Calculated properties

orthorhombic Ta5Pt in Cmmm, no. 65
functional: r²SCAN
formation enthalpy: -0.3 eV per atom